1. tetragonal Ca2 Ga2 H2 O8 Si1 (space group I-42m): r2SCAN orientationally averaged static dielectric constant ε(0) 7.5, average polar optical phonon energy ħω_po 68 meV, ⟨ħω_ph⟩ 69 meV